Computed values

According to r2SCAN+rVV10, CuBe2GaTe4 (space group I-4) has a unit cell volume (16 atoms) of 393.6 Å³.
According to PBE, Co2GeSi (space group P21) has a unit cell volume of 93.14 Å³ and a number of formula units Z of 2.
At the r2SCAN level, Sr5Cd3 (space group I4/mcm) shows a unit cell volume (Z = 4) of 1263 Å³ and a volume per atom of 39.46 Å³.
At the r2SCAN+D3(BJ)-ATM level, wurtzite GaN (space group P63mc) shows a unit cell volume of 45.20 Å³, a number of formula units Z of 2 and a volume per atom of 11.30 Å³.